Calculated properties

LiIn2GaF6 (Fm-3m, cubic) by r²SCAN -> energy of formation -2.49 eV/atom
CuInSe2 (R-3m) by PBEsol+D3(BJ) (remark: doubtful: it includes the strain energy of another functional's geometry) -> energy of formation -0.28 eV/atom; vs measured: CuInSe2 (I-42d): formation enthalpy -200 kJ/mol
RbMnN2 (Fd-3m, cubic) by r²SCAN -> energy of formation -0.34 eV/atom
CdZrCu4 (F-43m) by BLYP -> energy of formation -0.15 eV/atom
Ca2AgSi3 (Fmmm, orthorhombic) by r²SCAN -> energy of formation -0.52 eV/atom
TlCaHfF7 (Cmcm, orthorhombic) by r²SCAN -> energy of formation -3.74 eV/atom
ScAsS (C2/m, monoclinic) by r²SCAN -> energy of formation -1.36 eV/atom
Hf10C9 (C2/c, monoclinic) by r²SCAN -> energy of formation -1.06 eV/atom
TlAg2ICl6 (P1, triclinic) by r²SCAN+rVV10 -> energy of formation -0.67 eV/atom
C15H13NO3 (P-1, triclinic) by r²SCAN+rVV10 -> energy of formation -0.10 eV/atom
Cu2MgSiSe2Te2 (C2, monoclinic) by HSE (remark: doubtful: it includes the strain energy of another functional's geometry) -> energy of formation -0.54 eV/atom
ZrInB (P-3m1) by r²SCAN -> energy of formation -0.62 eV/atom
HgGaSbSe (R3m) by rSCAN -> energy of formation -0.29 eV/atom
C12H16F6O6 (P21212) by r²SCAN+rVV10 -> energy of formation -0.75 eV/atom
Ta5Mo4Ir (P4/mmm, tetragonal) by r²SCAN -> energy of formation -0.29 eV/atom
TiV3 (P4/nmm, tetragonal) by r²SCAN -> energy of formation 0.01 eV/atom